DFT results

alpha-titanium monoxide / LDA / unit-cell volume 203.8 Å³ / number of formula units Z 10 / volume per atom 10.19 Å³
monoclinic WNb3Si2 (space group C2, monoclinic) / PBE / unit-cell volume (Z = 4) 382.4 Å³
rhombohedral As4Te3 (space group R-3m, rhombohedral) / r2SCAN+rVV10 / unit-cell volume (hexagonal axes) 539.9 Å³ / number of atoms in the cell 21 / volume per atom 25.71 Å³
tetragonal Al3Ga2N5 (space group I4/mmm, tetragonal) / PET-MAD-S 1.6 (machine-learned potential) / unit-cell volume 174.1 Å³ / number of formula units Z 2 / volume per atom 8.705 Å³